Calculated properties

rhombohedral Y2In2BN5 [R-3m] was studied in r²SCAN, where its unit cell volume (hexagonal axes, 30 atoms) equals 359.5 Å³.
Within r²SCAN, monoclinic AgZrO3 [P21] is found to have a unit cell volume (80 atoms) of 1009 Å³.
BaSrAl4O8 [P1] was studied in GGA-PBEsol, where its unit cell volume equals 199.5 Å³ and its number of formula units Z equals 1.
monoclinic PtNi3Si4 [Pm] was studied in r2SCAN+rVV10, where its unit cell volume (8 atoms) equals 101.1 Å³.
Within vdW-DF3-opt1, tetragonal HfIr [P4/mmm] is found to have a unit cell volume of 34.02 Å³ and a number of atoms in the cell of 2.
Within r2SCAN+U+rVV10, orthorhombic Al2VO5 [Cmcm] is found to have a unit cell volume (32 atoms) of 319.0 Å³ and a volume per atom of 9.970 Å³.
orthorhombic CuPb2P3 [Imm2] was studied in GGA-PBEsol, where its unit cell volume equals 289.2 Å³, its number of atoms in the cell equals 12 and its volume per atom equals 24.10 Å³.
CaNiMn2O5 [Pbcm] was studied in r2SCAN+U, where its unit cell volume (Z = 4) equals 380.5 Å³.
Within vdW-DF2, TaZn3 [Pm-3m] is found to have a unit cell volume of 63.48 Å³ and a number of formula units Z of 1.
Within r²SCAN, Er2Mn3Co4B6 [R-3m] is found to have a unit cell volume (hexagonal axes, Z = 3) of 508.5 Å³ and a volume per atom of 11.30 Å³.
AgRh3Ni3Pt2 [Cm] was studied in GGA-PBEsol, where its unit cell volume equals 239.3 Å³ and its number of atoms in the cell equals 18.
hexagonal ScCu2Sn3 [P6/mmm] was studied in MS-B86bl, where its unit cell volume (6 atoms) equals 129.5 Å³.
KNbO3 [Pm-3m] was studied in HSE, where its unit cell volume equals 63.10 Å³, its number of atoms in the cell equals 5 and its volume per atom equals 12.62 Å³.
rhombohedral NiV2F12 [R-3] was studied in r2SCAN+U+rVV10, where its unit cell volume (hexagonal axes) equals 530.5 Å³ and its number of formula units Z equals 3.
Within HSE, rhombohedral CsRb2SbF6 [R3] is found to have a unit cell volume (hexagonal axes, 30 atoms) of 675.4 Å³.
hexagonal RhSb [P63/mmc] was studied in r²SCAN, where its unit cell volume equals 76.64 Å³, its number of atoms in the cell equals 4 and its volume per atom equals 19.16 Å³.